{"formula": "Cmc21 Ag2GeS3(010) on Cmcm InVO4(010)", "xc": "r2SCAN+rVV10 with HSE06 band edges", "valence band offset (Ag₂GeS₃ relative to InVO₄) [eV]": 3.70, "conduction band offset (Ag₂GeS₃ relative to InVO₄) [eV]": 0.677}